Calculated properties

Compound; Space group; Case; Functional; Mean lattice thermal conductivity in grains of 20 nm at 300 K by the Boltzmann equation in r2SCAN, with one element's mass changed [W/(m K)]
BeHg3S4; I-42m; temperature: 300, grain: 20, mass of: Hg, mass: 65.4; Boltzmann equation in r²SCAN, with Hg's mass set to 65.4; 0.65